[r²SCAN+D3(BJ)] tetragonal Rb3AuI2 (space group I4/mmm): cell volume V (12 atoms) = 559.9 Å³